Within DFT-r2SCAN, rhombohedral Pd₁₂Au₆Sn (R-3, #148) is found to have a states at Fermi level with spin-orbit coupling of 0.58 per eV per atom. Within DFT-HSE06, CaZnOSe (Pnma) is found to have a calculated band gap of 3.2 eV. cubic Ca₄Al₆O₁₃ (I-43m, #217) was studied in DFT-r2SCAN, where its static dielectric constant equals 6. Within r2SCAN+D3(BJ), trigonal Nb₂SnS₂Se₄ (P3m1, #156) (remark: without LO-TO splitting) is found to have a highest zone-center phonon of 357 cm⁻¹. Within DFT-HSE06, monoclinic NaAgTa₂N₄ (C2, #5) (ordered I-4 structure) is found to have a volume of 15 Å³ per atom. orthorhombic CaYCuSe₃ (Cmcm, #63) was studied in DFT-r2SCAN (remark: elastically unstable), where its elastic constant (C11) equals 128 GPa, its elastic constant (C12) equals 34.4 GPa, its elastic constant (C13) equals 22.8 GPa, its elastic constant (C22) equals 85.5 GPa, its elastic constant (C23) equals 32.3 GPa and its elastic constant (C33) equals 94.4 GPa. cubic Ba₄AgTi₃O₁₂ (Im-3m, #229) was studied in DFT-r2SCAN, where its interband ε2 (0.5 eV) equals 15, its interband ε2 (0.75 eV) equals 12, its interband ε2 (1 eV) equals 2.3, its interband ε2 (1.25 eV) equals 2.5, its interband ε2 (1.5 eV) equals 4.0 and its interband ε2 (2 eV) equals 1.4. Within DFT-PBEsol, a tantalum substitutional on tungsten (next to 5 S and 1 Te) in a sheet of W₂S₃Te (on 1 of 12 sublattice sites) (remark: doubtful: the cell isn't fully relaxed) is found to have a substitution energy of -0.5 eV. monoclinic Y₆MgIn₃ (P2₁/m, #11) was studied in DFT-r2SCAN, where its mean Bader charge (Y) equals 1.11 e, its mean Bader charge (Mg) equals -0.92 e and its mean Bader charge (In) equals -1.92 e. Within DFT-HSE06, rhombohedral NaRhSe₂ (R-3m, #166) is found to have a calculated band gap of 1.7 eV. Within DFT-r2SCAN, cubic YbPo (Fm-3m, #225) (remark: without scattering by electrons) is found to have a lattice thermal conductivity along a at 300 K by the Boltzmann equation in r2SCAN of 9.45 W/(m K), a lattice thermal conductivity along b at 300 K by the Boltzmann equation in r2SCAN of 9.45 W/(m K), a lattice thermal conductivity along c at 300 K by the Boltzmann equation in r2SCAN of 9.45 W/(m K), a mean lattice thermal conductivity with one isotope of each element at 300 K by the Boltzmann equation in r2SCAN of 9.50 W/(m K) and a lattice thermal conductivity in its best direction at 300 K by the Boltzmann equation in r2SCAN of 9.45 W/(m K). tetragonal Zr₂Ni₃P₄ (P-4m2, #115) was studied in DFT-r2SCAN, where its shear modulus equals 79 GPa and its Young's modulus equals 207 GPa. Within anisotropic Eliashberg theory in r2SCAN, orthorhombic LiSc₃S₄ (Cmmm, #65) is found to have a superconducting temperature by anisotropic Eliashberg theory in r2SCAN, with any correction for spin-orbit coupling of 1.0 K. orthorhombic Pb₅Zr₂Ti₃O₁₅ (Pmm2, #25) was studied in r2SCAN shifted to the HSE06 gap, where its onset of direct absorption at 1 per μm equals 4.01 eV, its calculated onset above band gap equals 0.65 eV, its onset of direct absorption at 10 per μm equals 4.51 eV, its direct absorption at 589 nm equals 0.00 per μm and its efficiency of an ideal solar cell 0.5 μm thick by direct absorption equals 0.0 %. hexagonal Ti₃GeC₂ (P6₃/mmc, #194) was studied in DFT-r2SCAN, where its interband ε2 (0.5 eV) equals 33, its interband ε2 (0.75 eV) equals 22, its interband ε2 (1 eV) equals 27, its interband ε2 (1.25 eV) equals 29, its interband ε2 (1.5 eV) equals 26 and its interband ε2 (2 eV) equals 19. Within DFT-r2SCAN, Ge 3d core-level photoemission in scheelite ZrGeO₄ (reference: germanium, in space group 227) is found to have a binding energy from the valence band top of 28.67 eV, a binding energy shift of -0.69 eV, an initial state part of the shift of -1.64 eV and a screening part of the shift of 0.95 eV. Within DFT-r2SCAN, monoclinic Cu₂CdGeSe₂S₂(100) surface (C2, #5) (terminated by a half-occupied layer of Cu, with SeS beneath) is found to have an outer atoms move out from slab middle (Cu) of -1.09 Å. HfAl2Si (Cmcm) was studied in DFT-r2SCAN, where its absorption of a small sphere in water (400 to 700 nm) equals 8.9 μm²/μm³ and its absorption of a small sphere in water (700 to 1350 nm) equals 2.5 μm²/μm³. Within r2SCAN+SOC, electrons in Bi4As2S3 (P-3m1) (remark: The undoped crystal's own electrons and holes change the coefficient by 10 μV/K or more up to 10¹⁹ per cm³ at 300 K, up to 10²⁰ at 600 K and up to 10²⁰ at 900 K, and the second set's often at heavier doping and lower temperature too. Those values, of which some even have their sign reversed, hang on the gap, and on giving electrons and holes the same relaxation time. r2SCAN usually makes a gap too narrow. HSE06 gives these bands a gap of 0.10 eV) is found to have a highest power factor over relaxation time (300 K) of 1.9 ×10¹⁰ W/(m K² s), a highest power factor over relaxation time (600 K) of 9.6 ×10¹⁰ W/(m K² s) and a highest power factor over relaxation time (900 K) of 22 ×10¹⁰ W/(m K² s). rhombohedral Ba₂CdB₆O₁₂(10-11) surface (R-3, #148) (O-terminated, with O beneath, from the bulk band edges) was studied in DFT-r2SCAN, where its surface ionization energy equals 7.0 eV. Pb2ZnO3 (Cmc21) was studied in DFT-HSE06, where its calculated least direct gap equals 3.64 eV, its calculated band gap with spin-orbit coupling equals 3.45 eV, its density equals 7.55 g/cm³ and its energy above competing phases equals 36 meV/atom. Within DFT-r2SCAN, orthorhombic Ta₃GeB (Cmcm, #63) is found to have a field gradient Vzz (Ge) of -2.41 ×10²¹ V/m², a field gradient's asymmetry (Ge) of 0.47, a quadrupole coupling size (Ge) of 11.4 MHz, a highest NQR line (Ge) of 1.87 MHz, a field gradient Vzz (B) of -0.34 ×10²¹ V/m² and a field gradient's asymmetry (B) of 0.12. Within DFT-r2SCAN, hexagonal Sc₅In₃ (P6₃/mcm, #193) is found to have an interband ε2 (3 eV) of 7.9 and an interband ε2 (5 eV) of 11. Within r2SCAN+rVV10, orthorhombic BaPtBi₂ (Cmcm, #63) is found to have an interband ε2 (0.5 eV) of 51, an interband ε2 (0.75 eV) of 34, an interband ε2 (1 eV) of 22, an interband ε2 (1.25 eV) of 20, an interband ε2 (1.5 eV) of 17 and an interband ε2 (2 eV) of 13.